Calculated properties

Mo2As3 (C2/m) | PET-MAD-S 1.6 (machine-learned potential) | cell volume V (20 atoms) 356.0 Å³
Fe2Ba4O7 (P4/mmm) | r²SCAN+U | cell volume V (13 atoms) 215.3 Å³
Ga4Cu4Ti3 (Immm) | DFT (r2SCAN) | cell volume V 312.0 Å³ | number of atoms in the cell 22 | volume per atom 14.18 Å³
Ni2Ti2TaSi3 (Pm) | vdW-DF | cell volume V (Z = 1) 118.1 Å³ | volume per atom 14.76 Å³
MnLiP (Pnma) | r²SCAN+rVV10 | cell volume V 168.7 Å³ | number of atoms in the cell 12 | volume per atom 14.06 Å³
YLaAsSb (R3m) | HISS | cell volume V (hexagonal axes, 12 atoms) 355.0 Å³
RbN3 (R-3m) | DFT (r2SCAN) | cell volume V (hexagonal axes) 282.0 Å³ | number of formula units Z 3
BiMo6Se8 (R-3) | DFT (r2SCAN) | cell volume V (hexagonal axes, 45 atoms) 951.7 Å³
Ag (R-3m) | PET-MAD-S 1.6 (machine-learned potential) | cell volume V (hexagonal axes, 9 atoms) 157.2 Å³
Tl3I2Br (P-6m2) | MACE-MPA-0 (machine-learned potential) | cell volume V (Z = 1) 260.5 Å³
CuPd2Ni2 (Cmcm) | hybrid DFT (HSE06) (remark: doubtful: the cell isn't fully relaxed) | cell volume V (20 atoms) 265.8 Å³
Ga2Ag2LaMg (P-3m1) | r²SCAN+D3(BJ) | cell volume V 124.1 Å³ | number of atoms in the cell 6
Sn4MnMg3Ni8 (Pm-3m) | DFT (PBE) | cell volume V (16 atoms) 232.6 Å³
CsCl-type NH4Cl (P-43m) | optB86b-vdW | cell volume V 55.44 Å³ | number of formula units Z 1
Cs3NbO4 (I-42m) | SevenNet-l3i5 (machine-learned potential) | cell volume V (16 atoms) 452.2 Å³
fluorite-type In2Pt | SevenNet-0 (machine-learned potential) | cell volume V 273.0 Å³ | number of formula units Z 4 | volume per atom 22.75 Å³
LaAu4 (I4/mmm) | MS-B86bl | cell volume V (10 atoms) 212.9 Å³
HgKBr3 (Pm-3m) | DFT (PBEsol) | cell volume V (5 atoms) 166.4 Å³ | volume per atom 33.28 Å³
Co2LaSr3O8 (Amm2) | r²SCAN+U | cell volume V (Z = 2) 363.4 Å³ | volume per atom 12.98 Å³
In4SbAs3 (P3m1) | DFT-LDA | cell volume V 232.9 Å³ | number of atoms in the cell 8 | volume per atom 29.11 Å³
Y2RbCsO4 (P-6m2) | DFT (r2SCAN) | cell volume V 142.1 Å³ | number of atoms in the cell 8
Hf5RhSb2 (I4/mcm) | PET-MAD-S 1.6 (machine-learned potential) | cell volume V 660.0 Å³ | number of formula units Z 4
La2ZnTiO6 (R-3) | MACE-MPA-0 (machine-learned potential) | cell volume V (hexagonal axes) 378.0 Å³ | number of atoms in the cell 30
W5Ti3 (Cmmm) | EAM (force field) | cell volume V (16 atoms) 263.3 Å³ | volume per atom 16.46 Å³
LuTlO2 (R-3m) | hybrid DFT (HSE06) | cell volume V (hexagonal axes) 195.4 Å³ | number of formula units Z 3
PdSn4 (Ccce) | DFT (PBEsol) | cell volume V (Z = 4) 471.2 Å³
PbCs2ClBr5 (I4mm) | hybrid DFT (HSE06) | cell volume V (Z = 2) 695.6 Å³
NbLiSe3 (R-3) | MACE-MPA-0 (machine-learned potential) | cell volume V (hexagonal axes, 30 atoms) 682.6 Å³
CoBaF4 (Cmc2_1) | RPBE | cell volume V 396.7 Å³ | number of formula units Z 4 | volume per atom 16.53 Å³
GaAu5Ag6 (C2/m) | DFT (r2SCAN) | cell volume V (Z = 2) 413.8 Å³ | volume per atom 17.24 Å³
SnCu4SiO8 (P2/m) | MACE-MPA-0 (machine-learned potential) | cell volume V 149.2 Å³ | number of formula units Z 1 | volume per atom 10.65 Å³
SnAl2O5 (Pnnm) | SevenNet-0+D3(BJ) (machine-learned potential) | cell volume V 403.9 Å³ | number of formula units Z 4